Calculations on CdSr2PAs in P2_1/m, no. 11 with MACE-MPA-0 (machine-learned potential) yield a volume of the unit cell (Z = 2) of 289.8 Å³.

Calculations on BiGaAg6 in Pmm2, no. 25 with PBEsol yield a unit cell volume of 150.3 Å³, a number of atoms in the cell of 8 and a volume per atom of 18.78 Å³.

Calculations on Mg2Ge2As3P in C2, no. 5 with r2SCAN yield a volume of the unit cell of 383.5 Å³ and a number of formula units Z of 2.

With PBE, we obtain for NaCrTe2 in P-3m1 a unit cell volume (4 atoms) of 106.4 Å³.

With PET-OMat-S (machine-learned potential), we obtain for MgS in P42/mnm a cell volume V (8 atoms) of 192.5 Å³ and a volume per atom of 24.06 Å³.

Calculations on Y2SeS in R-3m with r2SCAN yield a volume of the conventional unit cell (hexagonal axes, 12 atoms) of 270.7 Å³ and a volume per atom of 22.56 Å³.

Calculations on GeSb2Se2Te2 in Pmm2, no. 25 with PET-OMAD-S (machine-learned potential) yield a cell volume (14 atoms) of 403.2 Å³.

With PBEsol, we obtain for SrCaAl2O5 in Cm a volume of the conventional unit cell of 427.1 Å³ and a number of atoms in the cell of 36.

With r²SCAN+D3(BJ), we obtain for SiSe2 in Pa-3 a unit-cell volume (Z = 4) of 229.7 Å³.

Calculations on SnMgRb2Se4 in I-4, no. 82 with PBEsol yield a unit cell volume (Z = 2) of 521.4 Å³.

Calculations on MgZn4S3Se2 in R3m with vdW-DF-cx yield a cell volume (hexagonal axes) of 658.7 Å³ and a number of atoms in the cell of 30.

Calculations on WSTe in Cm, no. 8 with PBE+D3(BJ) yield a cell volume V of 386.2 Å³ and a number of formula units Z of 6.